Zr2Tc3Co [R-3m] was studied in DFT-r2SCAN, where its D_calc equals 9.08 g cm⁻³, its formation energy ΔEcp relative to the most competing phases equals 5 meV per atom, its atomization energy per atom equals 6.14 eV/atom and its electronic density of states at the Fermi level N(EF) equals 0.83 per eV per atom.

gamma-TiAl [P4/mmm] (at 5 GPa) was studied in DFT-r2SCAN, where its N(E) within ~0.2 eV of EF equals 0.765 states/eV per atom, its average Fermi velocity equals 4.218 10⁵ m/s, its direction-averaged ωp equals 5.131 eV, its basal-plane Drude plasma energy ħω_p equals 5.318 eV, its intraband plasma energy for polarisation parallel to the c axis equals 4.736 eV and its orientation-averaged ρλ product equals 8.829 10⁻¹⁶ Ω m².

hexagonal close-packed Ti ((0001) plane strained biaxially by -3.6%, remaining dimensions unchanged) was studied in GFN1-xTB (tight binding) (remark: without LO-TO splitting), where its highest-frequency Γ mode without LO–TO splitting equals 325 cm^-1.

CsCuFe₂S₄ [Cm, No. 8] was studied in DFT-r2SCAN, where its magnetization M equals 0.00 μB/atom.

Within DFT-r2SCAN, GaBPSb [P3m1, No. 156] ((0001) plane strained biaxially by +4.5%, remaining dimensions unchanged) is found to have a computed Eg of 0.46 eV.

Tl₂BaSnS₄ [Cc, No. 9] was studied in r2SCAN+rVV10, where its G equals 10 GPa and its Young's modulus E equals 26 GPa.

Within optB88-vdW, Cs₂RbBiF₆ [Fm-3m, No. 225] ((001) plane strained biaxially by +1.6%, remaining dimensions unchanged) is found to have a computed minimum direct band gap of 4.915 eV.

Within r2SCAN+rVV10, Rb₂PuCl₆ [P6₃mc, No. 186] is found to have a D_calc of 3.91 g cm⁻³, a formation energy ΔEcp relative to the most competing phases of -69 meV per atom and an atomization energy per atom of 3.76 eV/atom.